First-principles data

When AgHgRbTe2 (space group Pnma) is calculated with HSE06+D3, the volume of the unit cell (20 atoms) is 599.6 Å³. When HgInMo2Ti4 (space group Pmmm) is calculated with r²SCAN, the volume of the unit cell (Z = 1) is 137.7 Å³. When A15 PtV3 (space group Pm-3n) is calculated with r²SCAN, the volume of the unit cell (8 atoms) is 109.4 Å³. When Mg7P3 (space group P6_3mc) is calculated with PET-OMat-S (machine-learned potential), the volume of the unit cell (20 atoms) is 396.1 Å³.